- Zr8Cr in I4/mmm, tetragonal: HSE06 hybrid DFT conventional cell volume 395.7 Å³, number of atoms in the cell 18
- TiPd2Cd in Fm-3m, cubic: r2SCAN meta-GGA conventional cell volume (16 atoms) 258.4 Å³
- InAlN2 in P3m1, trigonal: DFT (PBE) conventional cell volume 53.10 Å³, number of formula units Z 1
- L10 PdCd: r2SCAN meta-GGA conventional cell volume 33.80 Å³, number of atoms in the cell 2, volume per atom 16.90 Å³
- TiV2Ru5Ge2 in R3m, rhombohedral: r2SCAN meta-GGA conventional cell volume (hexagonal axes) 407.1 Å³, number of formula units Z 3
- MgCl2·10H2O in C2/m: r2SCAN+rVV10 conventional cell volume (66 atoms) 550.4 Å³
- FeSc2O4 in I4_1/amd, tetragonal: r2SCAN+U conventional cell volume (Z = 4) 339.4 Å³, volume per atom 12.12 Å³
- Ga4Al3In3P4Sb6 in Cm, monoclinic: PET-OMat-S (machine-learned potential) conventional cell volume 1113 Å³, number of formula units Z 2